Computed values

AlFeNi₂ in I4/mmm by DFT-r2SCAN → log moment slope with log volume 0.78, hydrostatic bulk modulus 180 GPa